* CuAg14Zn (space group Amm2): r²SCAN formation energy 0.02 eV atom⁻¹
* Ce1 Cs3 Pm3 S8 (space group R$\bar{3}$m): r2SCAN+rVV10 shifted to the HSE06 gap long-wavelength limit of the optical refractive index n$_{∞}$ 2.15, high-frequency dielectric constant 4.61, n(589 nm) 2.28, static electronic birefringence 0.145, birefringence at 589 nm 0.217, direct absorption onset at α = 1 μm⁻¹ 2.65 eV
* ordered Sn$_{0.5}$Ge$_{0.5}$Te (space group Pmc2$_{1}$): r2SCAN+rVV10 bulk elastic modulus 25 GPa
* B2 Ba1 La1 Pd8 (space group P6/mmm): r²SCAN bulk elastic modulus 125 GPa